According to HSE06, RbCrS$_{2}$O$_{8}$ in P-3, No. 147 (+2.4% [0001]/[1-100] shear strain) (remark: doubtful) has a hole effective mass m$_{h}$* harmonically averaged over directions of 5.589 m0.
At the r2SCAN+D3(BJ) level, HfSn4Se10 in P-3m1 (+0.75% biaxial strain in the (0001) plane) shows a hole effective mass m$_{h}$* harmonically averaged over directions of 0.778 m0, a strain energy per atom of 1.166 meV atom⁻¹ and an average in-plane stress (tensile positive) of 0.982 GPa.
According to optPBE-vdW, scandium selenide (Sc$_{2}$Se$_{3}$) in R-3m, No. 166 has a hole effective mass m$_{h}$* harmonically averaged over directions of 0.760 m0, a G$_{VRH}$ of 18.14 GPa, an isotropic Young's modulus in the Voigt–Reuss–Hill (VRH) scheme of 45.55 GPa, a C$_{11}$ of 94.06 GPa and a C$_{12}$ of 23.73 GPa.
At the LDA level, magnesium zinc cadmium telluride (MgZnCd$_{2}$Te$_{4}$) in Pm, No. 6 shows a hole effective mass m$_{h}$* harmonically averaged over directions of 0.241 m0 and an energy relative to the composition-weighted average of MgCdTe$_{2}$ and ZnCdTe$_{2}$ in their Pmc21 forms of 6.336 meV atom⁻¹.
According to WC, Cs2K2OBr2 in I4/mmm (remark: doubtful) has a hole effective mass m$_{h}$* harmonically averaged over directions of 1.810 m0.
According to OFR2, magnesium hafnium tin oxide (Mg$_{2}$Hf$_{2}$SnO$_{8}$) in C2/m, No. 12 (remark: doubtful) has a hole effective mass m$_{h}$* harmonically averaged over directions of 2.333 m0.
According to rVV10, PbH$_{3}$F in Pnma, No. 62 has a hole effective mass m$_{h}$* harmonically averaged over directions of 1.177 m0, a G$_{VRH}$ of 3.59 GPa, an isotropic Young's modulus in the Voigt–Reuss–Hill (VRH) scheme of 9.76 GPa and a Poisson's ratio (Voigt–Reuss–Hill average) of 0.359.
According to PBEsol, monoclinic I5 K1 Zn2 in C2, No. 5 has a hole effective mass m$_{h}$* harmonically averaged over directions of 0.799 m0.
According to PBEsol, LaInS2 in R-3m (+3% biaxial strain in the (0001) plane, other dimensions held) has a hole effective mass m$_{h}$* harmonically averaged over directions of 0.372 m0, a strain energy per atom of 13.95 meV atom⁻¹ and an average in-plane stress (tensile positive) of 2.774 GPa.
At the MVS level, cesium potassium selenide (CsKSe) in P4/nmm, No. 129 shows a hole effective mass m$_{h}$* harmonically averaged over directions of 1.894 m0.
According to PBEsol+D3(BJ), intermetallic NaSrHgBi in F-43m, No. 216 ((001) plane strained biaxially by -4.5%, remaining dimensions unchanged) (remark: doubtful: the gap is so narrow that the bands may be inverted) has a hole effective mass m$_{h}$* harmonically averaged over directions of 0.135 m0.
According to r2SCAN+D3(BJ), indium gallium phosphide (In$_{3}$Ga$_{5}$P$_{8}$) in P3m1, No. 156 has a hole effective mass m$_{h}$* harmonically averaged over directions of 0.319 m0.